{"compound": "BaRh4As2", "space_group": "P42/mnm", "method": "r2SCAN meta-GGA", "permittivity at 633 nm (ε1)": -6.9, "permittivity at 633 nm (ε2)": 24}
{"compound": "orthorhombic Sr3Zn9In2", "space_group": "Immm", "method": "r2SCAN meta-GGA", "absorption of a small sphere in water (400 to 700 nm) [μm²/μm³]": 15, "absorption of a small sphere in water (700 to 1350 nm) [μm²/μm³]": 3.7}
{"compound": "rhombohedral Ba2SrWO6", "space_group": "R-3", "system": "positive charge carriers (holes)", "method": "HSE06 + SOC", "Seebeck coefficient at 600 K (doping 1e+18 per cm³) [μV/K]": 847, "Seebeck coefficient at 600 K (doping 1e+19 per cm³) [μV/K]": 649, "Seebeck coefficient at 600 K (doping 1e+20 per cm³) [μV/K]": 450, "Seebeck coefficient at 600 K (doping 1e+21 per cm³) [μV/K]": 250}
{"compound": "trigonal BaInVF6", "space_group": "P312", "method": "optPBE-vdW", "largest spin moment on one atom [μB]": 1.829}
{"compound": "monoclinic SrNiF5", "space_group": "P21/c", "method": "r2SCAN+U", "elastic constant (C11) [GPa]": 77.8, "elastic constant (C12) [GPa]": 37.6, "elastic constant (C13) [GPa]": 41.0, "elastic constant (C22) [GPa]": 55.0, "elastic constant (C23) [GPa]": 18.4, "elastic constant (C33) [GPa]": 108}
{"compound": "tetragonal Y5Cu2Te", "space_group": "I4/mcm", "system": "neutral Va_Te, Te-rich", "method": "r2SCAN meta-GGA", "unrelaxed formation energy [eV]": 4.46, "change of net moment [μB]": 0.0}
{"compound": "tetragonal BaMgCuAs2", "space_group": "I-4m2", "method": "MACE-MPA-0 (machine-learned potential)", "volume [Å³/atom]": 23.9}
{"compound": "rhombohedral Cu3VTe3S", "space_group": "R3m", "system": "Te_S, at the defect's most favorable μ limit", "method": "r2SCAN with HSE06 band edges", "formation energy with Fermi level in mid gap [eV]": 0.02}
{"compound": "rhombohedral RbCeIn2I6", "space_group": "R3", "method": "r2SCAN+U", "magnetisation [T]": 0.023}
{"compound": "monoclinic CsMnGa2(PO4)3·2H2O", "space_group": "C2/c", "system": "calculated at 300 K", "method": "r2SCAN+U", "lattice thermal conductivity [W/(m K)]": 1.8, "isotopically pure lattice thermal conductivity [W/(m K)]": 1.8, "lattice thermal conductivity in 100 nm grains [W/(m K)]": 1.5, "lattice thermal diffusivity [mm²/s]": 0.81, "isochoric heat capacity [MJ/(m³ K)]": 2.18}
{"compound": "monoclinic Mg2HgTe3", "space_group": "Cc", "method": "r2SCAN and r2SCAN+rVV10", "remark": "signs depend on the cell's orientation", "Pockels coefficient (r42) [pm/V]": -3.86, "Pockels coefficient (r13) [pm/V]": -3.08, "Pockels coefficient (r31) [pm/V]": -0.99, "Pockels coefficient (r53) [pm/V]": 0.46}
{"compound": "cubic Mg2SiSe4", "space_group": "Fd-3m", "method": "DFT (PBEsol)", "volume [Å³/atom]": 22.0}
{"compound": "orthorhombic MgGaF5", "space_group": "P212121", "system": "calculated at 300 K", "method": "r2SCAN meta-GGA", "lattice thermal conductivity (a) [W/(m K)]": 4.6, "lattice thermal conductivity (b) [W/(m K)]": 4.7, "lattice thermal conductivity (c) [W/(m K)]": 2.6}
{"compound": "orthorhombic CsPOS2", "space_group": "Immm", "method": "r2SCAN+rVV10", "hole mass (along a) [m_e]": 0.53, "hole mass (along b) [m_e]": 6.7, "hole mass (along c) [m_e]": 14}
{"compound": "tetragonal NaGdCr2O8", "space_group": "I-4m2", "method": "r2SCAN meta-GGA", "electrons per atom (filled shells, O 2p)": 4.7, "band centre from the valence band top (filled shells, O 2p) [eV]": -2.02}
{"compound": "monoclinic BaBi2", "space_group": "P21/m", "method": "DFT (PBEsol)", "energy of formation [eV/atom]": -0.70}
{"compound": "single-layer MoS2 contacted by AuAl2(111)", "method": "r2SCAN+rVV10", "unrelaxed work of separation [J/m²]": 0.724, "spacing [Å]": 2.38, "work function of the contact [eV]": 4.44}
{"compound": "Ima2 Ba2In2O5(100)/P42/mnm GeO2(110)", "method": "r2SCAN+rVV10", "shortest distance across [Å]": 1.79}
{"compound": "monoclinic Cs2NbF6", "space_group": "C2/m", "method": "r2SCAN meta-GGA", "electron density of states mass [m_e]": 18, "effective density of conduction states at 300 K [per cm³]": 2e+21, "distance to the next conduction band of its spin [eV]": 0.00, "distance to the conduction bottom of the other spin [eV]": 0.45, "hole mass [m_e]": 34, "hole density of states mass [m_e]": 18}
{"compound": "monoclinic Sn3Se4", "space_group": "C2/m", "system": "ε_biax = -1% in the (001) plane", "method": "r2SCAN meta-GGA", "longest distance from Se to its first shell of neighbours [Å]": 3.024, "strain normal to the (001) plane [%]": 1.104}
{"compound": "anatase TiO2", "system": "Al_i", "method": "DD-RSH-CAM", "emission width at 300 K (hole capture at charge +2) [eV]": 0.78}
{"compound": "RbLuO2", "space_group": "R-3m", "system": "Zr on Lu's site", "method": "r2SCAN with HSE06 band edges", "remark": "further charges may be stable", "emission width at 300 K (hole capture at charge 0) [eV]": 0.62}
{"compound": "amorphous SbTe4", "method": "r2SCAN+rVV10", "remark": "a learned potential made the glass", "density [g/cm³]": 5.85}
{"compound": "tetragonal Cu2MnTiS4", "space_group": "I-42m", "method": "r2SCAN meta-GGA", "net moment [μB/atom]": 0.00}
{"compound": "I-4 Ti3Ge(100)/R-3m Bi(01-12), coincidence cell 2", "method": "r2SCAN+rVV10", "work of separation [J/m²]": 2.13, "shortest distance across [Å]": 2.81, "contact potential [eV]": -0.660}
{"compound": "ZrFeIrAl", "space_group": "F-43m", "system": "at 300 K", "method": "r2SCAN meta-GGA", "frequency below which heat is carried (50%) [cm-1]": 83, "frequency below which heat is carried (90%) [cm-1]": 230}
{"compound": "InGa4P2As3", "space_group": "Imm2", "method": "PET-OMAD-S (machine-learned potential)", "volume [Å³/atom]": 22.7}
{"compound": "Bi4Ti3O12", "space_group": "Pc", "system": "Bi on Ti's site, site 2a at 0.83 0.25 0.49", "method": "r2SCAN with HSE06 band edges", "zero phonon line (electron capture at charge +1) [eV]": 1.95, "mean phonon energy (electron capture at charge +1) [meV]": 70}
{"compound": "monoclinic Hf3TiO2", "space_group": "C2/m", "method": "DFT (PBEsol)", "bulk modulus [GPa]": 184}
{"compound": "MgRuSn4", "space_group": "I4/mcm", "method": "r2SCAN meta-GGA", "colour CIELAB (L*)": 81, "colour CIELAB (a*)": 0.00, "colour CIELAB (b*)": 3, "colour CIELAB (C*)": 3}
{"compound": "NiGe3P4", "space_group": "I-42m", "method": "r2SCAN meta-GGA", "rms displacement at 298 K (Ni, c) [Å]": 0.077, "rms displacement at 298 K (Ni, perpendicular to c) [Å]": 0.078, "rms displacement at 298 K (Ge, c) [Å]": 0.078, "rms displacement at 298 K (Ge, perpendicular to c) [Å]": 0.079, "rms displacement at 298 K (P, c) [Å]": 0.078, "rms displacement at 298 K (P, perpendicular to c) [Å]": 0.079}
{"compound": "orthorhombic TiFeO3", "space_group": "Amm2", "method": "BLYP", "remark": "doubtful: it includes the strain energy of another functional's geometry", "energy of formation [eV/atom]": -2.38, "experiment": "TiFeO3 (ilmenite, R-3): formation enthalpy = -1232 kJ/mol, or -2.5538 eV/atom (298 K)"}